| formula | space group | method | unit cell volume [Å³] | number of formula units Z | volume per atom [Å³] |
|---|---|---|---|---|---|
| Zr6NiGa2 | P-62m | OFR2 | 175.4 | 1 | 19.48 |